Computed values

Calculations on a Zr-on-Lu substitution (Zr_Lu) in Ba3Lu4O9 (R3, no. 146) (site 3a at 0 0 0.3) with HSE06 hybrid DFT (remark: further charges may be stable) yield an E_ZPL (hole capture, initial charge 0) of 4.52 eV, a relaxation energy E_rel (hole capture, initial charge 0) of 0.73 eV, an average phonon energy for hole capture in charge state 0 of 44 meV, a lower limit on the Huang–Rhys factor for hole capture by a center of charge 0 of 16.8, a classical barrier ΔEb for non-radiative hole capture in the 0 charge state of 4.89 eV and an emission peak energy for radiative hole capture in charge state 0 of 3.79 eV. With r2SCAN with HSE06 band edges, we obtain for a F-on-O substitution (F_O) in clinoenstatite-type magnesium metagermanate (site 8f at 0.12 0.26 0.12) an E_ZPL (hole capture, initial charge 0) of 3.73 eV, a relaxation energy E_rel (hole capture, initial charge 0) of 1.89 eV, an average phonon energy for hole capture in charge state 0 of 59 meV, a lower limit on the Huang–Rhys factor for hole capture by a center of charge 0 of 32.1, a classical barrier ΔEb for non-radiative hole capture in the 0 charge state of 0.45 eV and an emission peak energy for radiative hole capture in charge state 0 of 1.84 eV. Calculations on a Br-on-S substitution (Br_S) in 2H-moly disulfide with r2SCAN+rVV10 with HSE06 band edges yield an E_ZPL (hole capture, initial charge 0) of 0.99 eV, a relaxation energy E_rel (hole capture, initial charge 0) of 0.12 eV, an average phonon energy for hole capture in charge state 0 of 27 meV, a lower limit on the Huang–Rhys factor for hole capture by a center of charge 0 of 4.5, a classical barrier ΔEb for non-radiative hole capture in the 0 charge state of 1.57 eV and an emission peak energy for radiative hole capture in charge state 0 of 0.87 eV. With r2SCAN with HSE06 band edges, we obtain for an O monovacancy (V_O) in MgHf2O5 (Cmcm, no. 63) (site 8f at 0 0.05 0.11) (remark: further charges may be stable) an E_ZPL (hole capture, initial charge +1) of 3.57 eV, a relaxation energy E_rel (hole capture, initial charge +1) of 1.37 eV, an average phonon energy for hole capture in charge state +1 of 48 meV, a lower limit on the Huang–Rhys factor for hole capture by a center of charge +1 of 28.4, a classical barrier ΔEb for non-radiative hole capture in the +1 charge state of 0.88 eV and an emission peak energy for radiative hole capture in charge state +1 of 2.19 eV. With r2SCAN+rVV10 with HSE06 band edges, we obtain for a Te monovacancy (V_Te) in ordered Cd0.5Zn0.5Te (P-4m2, no. 115) an E_ZPL (hole capture, initial charge +1) of 0.96 eV, a relaxation energy E_rel (hole capture, initial charge +1) of 1.25 eV, an average phonon energy for hole capture in charge state +1 of 7 meV, a lower limit on the Huang–Rhys factor for hole capture by a center of charge +1 of 187.2 and a classical barrier ΔEb for non-radiative hole capture in the +1 charge state of 0.02 eV. With r2SCAN+rVV10 with HSE06 band edges, we obtain for W on Nb's site in KCu2NbSe4 (Ama2) an E_ZPL (hole capture, initial charge 0) of 1.36 eV, a relaxation energy E_rel (hole capture, initial charge 0) of 0.18 eV, an average phonon energy for hole capture in charge state 0 of 27 meV, a lower limit on the Huang–Rhys factor for hole capture by a center of charge 0 of 6.8, a classical barrier ΔEb for non-radiative hole capture in the 0 charge state of 1.89 eV and an emission peak energy for radiative hole capture in charge state 0 of 1.18 eV. With r2SCAN with HSE06 band edges, we obtain for interstitial H in Cu3PSe2S2 (Pmn21) an E_ZPL (hole capture, initial charge 0) of 1.02 eV, a relaxation energy E_rel (hole capture, initial charge 0) of 0.31 eV, an average phonon energy for hole capture in charge state 0 of 21 meV, a lower limit on the Huang–Rhys factor for hole capture by a center of charge 0 of 15.0, a classical barrier ΔEb for non-radiative hole capture in the 0 charge state of 0.40 eV and an emission peak energy for radiative hole capture in charge state 0 of 0.71 eV. Calculations on a Li-on-Cd substitution (Li_Cd) in CdBeS2 (I-42d, no. 122) with r2SCAN with HSE06 band edges yield a ZPL energy for electron capture by the 0 charge state of 3.05 eV, a relaxation energy for electron capture in charge state 0 of 0.62 eV, a mean phonon energy of the q → q − 1 electron-capture transition with q = 0 of 40 meV, a lower-bound estimate of the Huang–Rhys parameter S for electron trapping in charge state 0 of 15.4, a classical barrier height Eb for radiationless electron capture at defect charge 0 of 2.37 eV and a PL band maximum ħω_max for radiative capture of a CBM electron in charge state 0 of 2.43 eV. With r2SCAN with HSE06 band edges, we obtain for Cl on O's site in LiNbO3-type MgTiO3 (R3c) (remark: further charges may be stable) an E_ZPL (hole capture, initial charge 0) of 4.27 eV, a relaxation energy E_rel (hole capture, initial charge 0) of 0.82 eV, an average phonon energy for hole capture in charge state 0 of 81 meV, a lower limit on the Huang–Rhys factor for hole capture by a center of charge 0 of 10.2, a classical barrier ΔEb for non-radiative hole capture in the 0 charge state of 3.63 eV and an emission peak energy for radiative hole capture in charge state 0 of 3.45 eV. With HSE06 hybrid DFT, we obtain for a S-on-F substitution (S_F) in fluorite calcium difluoride (remark: further charges may be stable) an E_ZPL (hole capture, initial charge -1) of 4.83 eV, a relaxation energy E_rel (hole capture, initial charge -1) of 1.45 eV, an average phonon energy for hole capture in charge state -1 of 46 meV, a lower limit on the Huang–Rhys factor for hole capture by a center of charge -1 of 31.4, a classical barrier ΔEb for non-radiative hole capture in the -1 charge state of 1.97 eV and an emission peak energy for radiative hole capture in charge state -1 of 3.38 eV. With r2SCAN with HSE06 band edges, we obtain for a Zr-on-La substitution (Zr_La) in zircon-type lanthanum orthovanadate (remark: further charges may be stable) an E_ZPL (hole capture, initial charge 0) of 3.71 eV, a relaxation energy E_rel (hole capture, initial charge 0) of 1.18 eV, an average phonon energy for hole capture in charge state 0 of 75 meV, a lower limit on the Huang–Rhys factor for hole capture by a center of charge 0 of 15.7, a classical barrier ΔEb for non-radiative hole capture in the 0 charge state of 1.36 eV and an emission peak energy for radiative hole capture in charge state 0 of 2.53 eV. Calculations on a S self-interstitial (S_i) in orthorhombic diantimony trisulfide with r2SCAN+rVV10 with HSE06 band edges (remark: further charges may be stable) yield a ZPL energy for electron capture by the +4 charge state of 1.19 eV, a relaxation energy for electron capture in charge state +4 of 0.30 eV, a mean phonon energy of the q → q − 1 electron-capture transition with q = +4 of 30 meV, a lower-bound estimate of the Huang–Rhys parameter S for electron trapping in charge state +4 of 10.0, a classical barrier height Eb for radiationless electron capture at defect charge +4 of 0.66 eV and a PL band maximum ħω_max for radiative capture of a CBM electron in charge state +4 of 0.89 eV. With r2SCAN with HSE06 band edges, we obtain for an Al monovacancy (V_Al) in ordered In0.25Al0.75P (P-43m, no. 215) an E_ZPL (hole capture, initial charge -2) of 1.35 eV, a relaxation energy E_rel (hole capture, initial charge -2) of 0.11 eV, an emission peak energy for radiative hole capture in charge state -2 of 1.24 eV and a PL band width W(300 K) for hole capture by the -2 state of 0.18 eV. With r2SCAN with HSE06 band edges, we obtain for Sn on Bi's site in LuBi(BO3)2 (R-3) a ZPL energy for electron capture by the 0 charge state of 2.79 eV, a relaxation energy for electron capture in charge state 0 of 1.44 eV, a mean phonon energy of the q → q − 1 electron-capture transition with q = 0 of 66 meV, a lower-bound estimate of the Huang–Rhys parameter S for electron trapping in charge state 0 of 22.0, a classical barrier height Eb for radiationless electron capture at defect charge 0 of 0.32 eV and a PL band maximum ħω_max for radiative capture of a CBM electron in charge state 0 of 1.35 eV. Calculations on interstitial Cu in C (Fd-3m) with DD-RSH-CAM yield an E_ZPL (hole capture, initial charge 0) of 3.55 eV, a relaxation energy E_rel (hole capture, initial charge 0) of 0.45 eV, an average phonon energy for hole capture in charge state 0 of 81 meV, a classical barrier ΔEb for non-radiative hole capture in the 0 charge state of 5.26 eV, an emission peak energy for radiative hole capture in charge state 0 of 3.09 eV and a PL band width W(300 K) for hole capture by the 0 state of 0.47 eV. With r2SCAN with HSE06 band edges, we obtain for Fe on Mg's site in MgHgS2 (P3m1) an E_ZPL (hole capture, initial charge 0) of 0.97 eV, a relaxation energy E_rel (hole capture, initial charge 0) of 0.36 eV, an average phonon energy for hole capture in charge state 0 of 34 meV, a lower limit on the Huang–Rhys factor for hole capture by a center of charge 0 of 10.8, a classical barrier ΔEb for non-radiative hole capture in the 0 charge state of 0.26 eV and an emission peak energy for radiative hole capture in charge state 0 of 0.61 eV. With r2SCAN with HSE06 band edges, we obtain for an Al antisite on the B site (Al_B) in Al4B6O15 (R3, no. 146) (site 9b at 0.2 0.14 0.66) (remark: further charges may be stable) an E_ZPL (hole capture, initial charge -2) of 5.86 eV, a relaxation energy E_rel (hole capture, initial charge -2) of 1.77 eV, an average phonon energy for hole capture in charge state -2 of 102 meV, a lower limit on the Huang–Rhys factor for hole capture by a center of charge -2 of 17.4, a classical barrier ΔEb for non-radiative hole capture in the -2 charge state of 2.38 eV and an emission peak energy for radiative hole capture in charge state -2 of 4.10 eV. With r2SCAN with HSE06 band edges, we obtain for a Ga monovacancy (V_Ga) in Ga2SiS (I-42d, no. 122) (remark: further charges may be stable) an E_ZPL (hole capture, initial charge -2) of 1.78 eV, a relaxation energy E_rel (hole capture, initial charge -2) of 0.43 eV, an average phonon energy for hole capture in charge state -2 of 18 meV, a lower limit on the Huang–Rhys factor for hole capture by a center of charge -2 of 23.6, a classical barrier ΔEb for non-radiative hole capture in the -2 charge state of 1.05 eV and an emission peak energy for radiative hole capture in charge state -2 of 1.35 eV. Calculations on a B self-interstitial (B_i) in H-lanthanum orthoborate (P21/m, no. 11) with r2SCAN with HSE06 band edges (remark: further charges may be stable) yield a ZPL energy for electron capture by the +2 charge state of 3.48 eV, a relaxation energy for electron capture in charge state +2 of 1.90 eV, a mean phonon energy of the q → q − 1 electron-capture transition with q = +2 of 72 meV, a lower-bound estimate of the Huang–Rhys parameter S for electron trapping in charge state +2 of 26.3, a classical barrier height Eb for radiationless electron capture at defect charge +2 of 0.33 eV and a PL band maximum ħω_max for radiative capture of a CBM electron in charge state +2 of 1.58 eV. With r2SCAN with HSE06 band edges, we obtain for a F-on-O substitution (F_O) in lead(II) titanate (PbTiO3) (C2/c, no. 15) (site 8f at 0.14 0.22 0.85) (remark: further charges may be stable) an E_ZPL (hole capture, initial charge 0) of 3.12 eV, a relaxation energy E_rel (hole capture, initial charge 0) of 0.86 eV, an average phonon energy for hole capture in charge state 0 of 66 meV, a lower limit on the Huang–Rhys factor for hole capture by a center of charge 0 of 12.9, a classical barrier ΔEb for non-radiative hole capture in the 0 charge state of 1.48 eV and an emission peak energy for radiative hole capture in charge state 0 of 2.26 eV. With r2SCAN with HSE06 band edges, we obtain for interstitial Ga in Ga4SiO8 (C2/m) (remark: further charges may be stable) an E_ZPL (hole capture, initial charge +1) of 2.72 eV, a relaxation energy E_rel (hole capture, initial charge +1) of 1.53 eV, an average phonon energy for hole capture in charge state +1 of 50 meV, a lower limit on the Huang–Rhys factor for hole capture by a center of charge +1 of 30.9, a classical barrier ΔEb for non-radiative hole capture in the +1 charge state of 0.23 eV and an emission peak energy for radiative hole capture in charge state +1 of 1.19 eV. With r2SCAN with HSE06 band edges, we obtain for an O monovacancy (V_O) in beta-lead(II) tellurite (site 4a at 0.12 0.48 0.6) a ZPL energy for electron capture by the +1 charge state of 1.99 eV, a relaxation energy for electron capture in charge state +1 of 0.73 eV, a mean phonon energy of the q → q − 1 electron-capture transition with q = +1 of 52 meV, a classical barrier height Eb for radiationless electron capture at defect charge +1 of 0.55 eV, a PL band maximum ħω_max for radiative capture of a CBM electron in charge state +1 of 1.27 eV and a PL FWHM (300 K, electron capture, initial charge +1) of 0.52 eV. Calculations on a Bi antisite on the Lu site (Bi_Lu) in LuBiO3 (Pnma, no. 62) with r2SCAN with HSE06 band edges (remark: further charges may be stable) yield a ZPL energy for electron capture by the +2 charge state of 3.03 eV, a relaxation energy for electron capture in charge state +2 of 1.09 eV, a mean phonon energy of the q → q − 1 electron-capture transition with q = +2 of 68 meV, a lower-bound estimate of the Huang–Rhys parameter S for electron trapping in charge state +2 of 15.9, a classical barrier height Eb for radiationless electron capture at defect charge +2 of 0.87 eV and a PL band maximum ħω_max for radiative capture of a CBM electron in charge state +2 of 1.94 eV. Calculations on a Ge monovacancy (V_Ge) in ordered ZnGeAs0.5P1.5 (C2, no. 5) with r2SCAN with HSE06 band edges yield an E_ZPL (hole capture, initial charge -2) of 1.35 eV, a relaxation energy E_rel (hole capture, initial charge -2) of 0.35 eV, an average phonon energy for hole capture in charge state -2 of 21 meV and an emission peak energy for radiative hole capture in charge state -2 of 1.00 eV.